Simulation summary

Compound	Space group	Case	Method	Result
rhombohedral NaClF₂	No. 166	-	DFT (r2SCAN)	lowest optical phonon at the zone centre (negative if imaginary) 146.4 cm⁻¹; mean electronic relative permittivity 2.235; long-wavelength refractive index (mean over directions) 1.495; birefringence (extraordinary less ordinary index) 0.345
rhombohedral InYSe₂	No. 166	-	SOGGA	lowest optical phonon at the zone centre (negative if imaginary) 54.27 cm⁻¹
cubic CuIrHf₂	No. 225	with the lattice vectors of Hf₂FeCu	PET-OMat-S (machine-learned potential)	lowest optical phonon at the zone centre (negative if imaginary) 89.37 cm⁻¹
orthorhombic V₆CN₅	No. 38	-	DFT-PBEsol	lowest optical phonon at the zone centre (negative if imaginary) 225.4 cm⁻¹; electron-phonon coupling constant λ 0.168; electrons' mean free path at 300 K 15.43 nm
tetragonal RuTi₄	No. 87	-	hybrid DFT (HSE06)	lowest optical phonon at the zone centre (negative if imaginary) 80.56 cm⁻¹
monoclinic ordered CuInTe₁.₅S₀.₅	No. 5	-	PET-OMat-S (machine-learned potential)	lowest optical phonon at the zone centre (negative if imaginary) 50.87 cm⁻¹
rhombohedral Zr₃N₄ (zirconium(IV) nitride)	No. 166	-	DFT-PBEsol	lowest optical phonon at the zone centre (negative if imaginary) 89.43 cm⁻¹
orthorhombic ZnNiY₂Si₂	No. 25	-	HSEsol	lowest optical phonon at the zone centre (negative if imaginary) 109.8 cm⁻¹
orthorhombic IrV	-	-1% uniaxial deformation along [100]	DFT-PBEsol	lowest optical phonon at the zone centre (negative if imaginary) 122.1 cm⁻¹
rhombohedral AuK₄RbP₂	No. 166	-	DFT-PBEsol	lowest optical phonon at the zone centre (negative if imaginary) 43.88 cm⁻¹; mean electronic relative permittivity 6.196; long-wavelength refractive index (mean over directions) 2.489
trigonal ordered Ga₂.₅Al₀.₅NP₂	No. 156	with the lattice vectors of Ga₅AlN₂As₄	PET-OMat-S (machine-learned potential)	lowest optical phonon at the zone centre (negative if imaginary) 49.94 cm⁻¹
tetragonal In₃AgAs₂Te₂	No. 115	-	DFT (r2SCAN)	lowest optical phonon at the zone centre (negative if imaginary) 27.29 cm⁻¹
fluorite-type Ga₂Pt	No. 225	-1% uniaxial deformation along [001]	SevenNet-0 (machine-learned potential)	lowest optical phonon at the zone centre (negative if imaginary) 130.9 cm⁻¹
NaCuGaBO4	I-4	on the lattice of CuAgGaBO4	DFT-PBEsol	lowest optical phonon at the zone centre (negative if imaginary) 46.62 cm⁻¹
rhombohedral SrTiF₆ (strontium hexafluorotitanate)	No. 166	-	SevenNet-0 (machine-learned potential)	lowest optical phonon at the zone centre (negative if imaginary) 25.26 cm⁻¹
Nb2CuCS2	P3m1	-1.5% biaxial strain in the (11-20) plane	PET-OMat-S (machine-learned potential)	lowest optical phonon at the zone centre (negative if imaginary) 86.12 cm⁻¹
tetragonal TaLiN₂	No. 122	with the lattice vectors of LiVN₂	DFT-PBEsol	lowest optical phonon at the zone centre (negative if imaginary) 181.4 cm⁻¹; mean electronic relative permittivity 6.774; long-wavelength refractive index (mean over directions) 2.603; birefringence (extraordinary less ordinary index) 0.165
monoclinic CdAl₂Mg₂S₆	No. 12	-	PET-OMat-S (machine-learned potential)	lowest optical phonon at the zone centre (negative if imaginary) 73.54 cm⁻¹
trigonal MoTaS₃Te	No. 156	(0001) in-plane biaxial strain of -2%	rVV10	lowest optical phonon at the zone centre (negative if imaginary) 24.57 cm⁻¹
rhombohedral SrBa₂B₂O₆	No. 166	-	DFT (LDA)	lowest optical phonon at the zone centre (negative if imaginary) 96.60 cm⁻¹
rhombohedral tungsten disulphide	-	shear strain of +1.2% between the [112̄0] and [11̄00] directions	DFT (LDA)	lowest optical phonon at the zone centre (negative if imaginary) 299.1 cm⁻¹
rhombohedral ordered CdS₀.₆Se₀.₂Te₀.₂	No. 160	-	DFT-PBEsol	lowest optical phonon at the zone centre (negative if imaginary) 21.93 cm⁻¹
trigonal In₆As₅N	No. 157	(101̄0) in-plane biaxial strain of -0.5%	DFT (r2SCAN)	lowest optical phonon at the zone centre (negative if imaginary) 45.43 cm⁻¹
orthorhombic InPt₄	No. 74	-	PET-OMat-S (machine-learned potential)	lowest optical phonon at the zone centre (negative if imaginary) 24.79 cm⁻¹
silicon-III	-	-	optPBE-vdW	lowest optical phonon at the zone centre (negative if imaginary) 166.6 cm⁻¹
orthorhombic ordered PbSe₀.₅Te₀.₅	No. 25	+1.6% uniaxial deformation along [010]	GFN1-xTB (tight binding)	lowest optical phonon at the zone centre (negative if imaginary) -63.81 cm⁻¹
orthorhombic Al₇P₃AsSb₃	No. 44	-	PET-OMAD-S (machine-learned potential)	lowest optical phonon at the zone centre (negative if imaginary) -79.74 cm⁻¹
monoclinic Sr₂N₂Cl	No. 15	with the lattice vectors of Ba₂N₂Cl	DFT-PBEsol	lowest optical phonon at the zone centre (negative if imaginary) 47.69 cm⁻¹
monoclinic InKRb₂I₄	No. 10	-	DFT-PBEsol	lowest optical phonon at the zone centre (negative if imaginary) 22.01 cm⁻¹; mean electronic relative permittivity 3.596; long-wavelength refractive index (mean over directions) 1.896
rhombohedral ordered K₀.₈Na₀.₂At	No. 166	-	PET-MAD-S 1.6 (machine-learned potential)	lowest optical phonon at the zone centre (negative if imaginary) 19.02 cm⁻¹
CeFe2Si2	I4/mmm	-	DFT-PBEsol	lowest optical phonon at the zone centre (negative if imaginary) 130.0 cm⁻¹
monoclinic Si₂S₃O	No. 5	-	PET-OMAD-S (machine-learned potential)	lowest optical phonon at the zone centre (negative if imaginary) 96.30 cm⁻¹